First-principles data

## ZrCoAs (space group Pnma)
DFT (r2SCAN) results
mean Bader charge on zirconium atoms: 1.52 e
mean Bader charge on cobalt atoms: -0.30 e
mean Bader charge on arsenic atoms: -1.22 e

## CuIn3As2Se2 (space group P-4m2)
r2SCAN+rVV10 results
bulk modulus divided by modulus of rigidity: 2.45
longitudinal elastic wave velocity (vl): 4.10 km s⁻¹
transverse speed of sound: 2.11 km s⁻¹
mean sound speed: 2.36 km s⁻¹
Debye temperature (ΘD): 237 K
minimum phonon thermal conductivity: 0.52 W/m·K

## Y3RuO7 (space group Amm2)
r2SCAN and HSE06 results
C11: 299 GPa
C12: 127 GPa
C13: 77.7 GPa
C22: 293 GPa
C23: 93.7 GPa
C33: 136 GPa

## antiperovskite La3SnC
DFT (r2SCAN) results
modulus of elasticity in shear: 44 GPa
Young's modulus: 107 GPa

## Tl5Cu14Se10 (space group C2/m)
DFT (r2SCAN) results
Tl 6s PDOS at EF (states/eV/Tl atom): 0.018
Tl 6p PDOS at EF (states/eV/Tl atom): 0.045
Cu 3d PDOS at EF (states/eV/Cu atom): 0.22
Se 4p PDOS at EF (states/eV/Se atom): 0.44

## CsCl-type TlI (space group Pm-3m)
BEEF-vdW results
remark: too near zero to be told from an imaginary frequency
TO phonon frequency at Γ: 19.8 cm⁻¹
experiment: zone-centre TO phonon 52 cm⁻¹ (CsCl type)

## Cs2RbPdO2 (space group Pnnm)
r2SCAN+rVV10 results
ΔHf: -1.01 eV/atom

## Rb2Cd3O4 (space group C2/c)
DFT (r2SCAN) results
energy above the hull (EAH): 4 meV per atom
cohesive energy (E_coh): 3.04 eV/atom
crystallographic density Dx: 5.61 g/cm^3